DFT results

tetragonal germanium carbide (space group P42/mnm) / LAK / cell volume V (Z = 4): 103.9 Å³
rhombohedral Co2CuSi2 (space group R3m) / DFT (PBEsol) / unit cell volume (hexagonal axes, 15 atoms): 162.7 Å³ / volume per atom: 10.85 Å³
CdAlSbS (space group R3m) / PET-OMat-S (machine-learned potential) / unit cell volume (hexagonal axes): 337.5 Å³ / number of atoms in the cell: 12
BeHgS2 (space group P-4m2) / DFT (r2SCAN) / unit-cell volume: 78.23 Å³ / number of atoms in the cell: 4
NaCa2Ta3O10 (space group P4/mmm) / DFT (PBE) / unit-cell volume: 231.9 Å³ / number of atoms in the cell: 16 / volume per atom: 14.50 Å³
orthorhombic Ti2GaSi (space group Amm2) / DFT (r2SCAN) / volume of the conventional unit cell (8 atoms): 124.4 Å³ / volume per atom: 15.55 Å³
tetragonal Zn5S2Se2Te (space group I-4m2) / r2SCAN+D3(BJ) / unit-cell volume: 442.4 Å³ / number of atoms in the cell: 20 / volume per atom: 22.12 Å³
orthorhombic Mg6Ga5Ge (space group Cmmm) / DFT (r2SCAN) / volume of the conventional unit cell (24 atoms): 443.8 Å³
NaBiS2 (space group R-3m) / PET-MAD-S 1.6 (machine-learned potential) / unit cell volume (hexagonal axes, 12 atoms): 287.8 Å³ / volume per atom: 23.99 Å³
cubic Hf6Os7Al16 (space group Fm-3m) / DFT (r2SCAN) / unit-cell volume: 1843 Å³ / number of formula units Z: 4
orthorhombic nickel(II) selenate (space group Cmcm) / r2SCAN+U / cell volume V (Z = 4): 280.6 Å³
orthorhombic Na2Al2Po3Te (space group Fmm2) / vdW-DF-C09 / cell volume V: 960.9 Å³ / number of atoms in the cell: 32 / volume per atom: 30.03 Å³